DFT results

Task: estimate the MACE-MPA-0 (machine-learned potential) result for Ni6SbSe2 [I4mm].
Answer: cell volume V (18 atoms) 255.4 Å³

Q: What does GGA-PBEsol give for AlIn3PAsSb2 [Cm]?
A: The cell volume V is 465.2 Å³ and the number of formula units Z is 2.

Q: What does MACE-MPA-0 (machine-learned potential) give for FePt₂Ni [P4/mmm, tetragonal]?
A: The cell volume V (4 atoms) is 55.12 Å³ and the volume per atom is 13.78 Å³.

Task: estimate the PET-OMAD-S (machine-learned potential) result for GaB₂As₃ [Imm2, orthorhombic].
Answer: cell volume V 194.0 Å³ and number of atoms in the cell 12

Task: estimate the SCAN result for HfPtSi [F-43m, cubic].
Answer: cell volume V 217.5 Å³ and number of atoms in the cell 12

Task: estimate the revPBE0 result for Cs₂MgCl₄ [I4/mmm, tetragonal].
Answer: cell volume V (14 atoms) 470.6 Å³ and volume per atom 33.61 Å³

Task: estimate the optB88-vdW result for silicon diselenide [Ibam, orthorhombic].
Answer: cell volume V (12 atoms) 345.9 Å³ and volume per atom 28.83 Å³

Q: What does GGA-PBEsol give for NbV2Ga3 [C2/m]?
A: The cell volume V (12 atoms) is 172.3 Å³.

Q: What does GGA-PBE give for TiV₄Si₃ [I4/mcm, tetragonal]?
A: The cell volume V (Z = 4) is 430.1 Å³.

Task: estimate the revPBE result for zinc phosphorus trisulfide [C2/m, monoclinic] (remark: it relaxed far from the starting structure).
Answer: cell volume V (20 atoms) 576.8 Å³

Q: What does r²SCAN give for TaNb₂Co₆Ga₃ [Immm, orthorhombic]?
A: The cell volume V is 311.2 Å³, the number of formula units Z is 2 and the volume per atom is 12.96 Å³.

Q: What does PET-OMat-S (machine-learned potential) give for FePtNi₆ [Fm-3m, cubic]?
A: The cell volume V (Z = 4) is 371.7 Å³.